DFT results

| crystal | space group | functional | σ_abs/V for a small spherical nanoparticle in water at λ = 400–700 nm [μm²/μm³] | σ_abs/V for a small spherical nanoparticle in water at λ = 700–1350 nm [μm²/μm³] |
|---|---|---|---|---|
| Pt9AgZn2 | P4/mmm | DFT (r2SCAN) | 15 | 2.9 |
| VMo14Cr | P4/mmm | DFT (r2SCAN) | 9.2 | 4.1 |
| TiPd6Au | P4/mmm | DFT (r2SCAN) | 9.8 | 3.6 |
| La3PTe2 | Immm | r²SCAN+rVV10 | 8.5 | 22 |
| Cu2Al | P-3m1 | DFT (r2SCAN) | 17 | 4.4 |
| ScHfPdAu | F-43m | DFT (r2SCAN) | 29 | 7.2 |
| ZrNb2C2 | Immm | DFT (r2SCAN) | 14 | 6.3 |
| Nb2CuSn | P4/mmm | DFT (r2SCAN) | 15 | 6.0 |
| Pd8Zn | I4/mmm | DFT (r2SCAN) | 17 | 3.2 |
| BaCu2P4 | Fddd | DFT (r2SCAN) | 8.8 | 2.9 |
| Sr3ZnAl3Ge2 | P-62m | DFT (r2SCAN) | 15 | 3.8 |
| LaScCu3 | Cmcm | DFT (r2SCAN) | 27 | 3.7 |
| Y2ScZrSb4 | P2/m | r²SCAN+rVV10 | 13 | 6.2 |
| Sc4Ag3In | R-3m | DFT (r2SCAN) | 23 | 11 |
| La3RuIn | P63/mmc | DFT (r2SCAN) | 16 | 4.4 |
| TaPd8Zn2 | C2/m | DFT (r2SCAN) | 11 | 4.1 |
| Ru4Rh5 | I4/mmm | DFT (r2SCAN) | 5.7 | 1.4 |
| V2RhAl2 | I4/mmm | DFT (r2SCAN) | 12 | 5.9 |
| InSn2S3 | Immm | DFT (r2SCAN) | 11 | 5.2 |
| ScMgRuPd | P4mm | DFT (r2SCAN) | 19 | 5.0 |
| Ba2Mg3Zn | R-3m | DFT (r2SCAN) | 29 | 5.3 |
| BaCrCoP2 | I-4m2 | DFT (r2SCAN) | 16 | 6.1 |
| KLi2Au2As2 | R-3m | DFT (r2SCAN) | 20 | 6.8 |
| Fe2RhCu | P4/mmm | DFT (r2SCAN) | 14 | 4.5 |
| LaNiRu | Imma | DFT (r2SCAN) | 11 | 3.7 |
| Ba2Ag3Ga4Al | P-4m2 | DFT (r2SCAN) | 22 | 5.7 |
| PdPtAgZn | P4mm | DFT (r2SCAN) | 20 | 5.9 |
| Mo2Pd6Pt | C2/m | DFT (r2SCAN) | 7.9 | 2.9 |
| Mg2Au8Ge | Immm | DFT (r2SCAN) | 19 | 3.3 |
| Pd5CuZn2 | Pbam | DFT (r2SCAN) | 19 | 4.7 |
| Sc4IrZnGa2 | R-3m | DFT (r2SCAN) | 15 | 5.9 |
| Ti2TaP2 | P4/mbm | DFT (r2SCAN) | 16 | 4.6 |